KVF3 (P63/mmc) by r2SCAN+U → E_form -3.02 eV per atom
hexagonal Hf2MoRe3 (#194) by PBE → cell volume per atom 17.6 Å^3/atom